Calculated properties

According to DFT-HSE06, C₁₀H₈CdN₂O₂S₂ (P2₁/c, #14) has a calculated minimum direct band gap of 3.54 eV and a calculated band gap including spin-orbit coupling of 3.54 eV.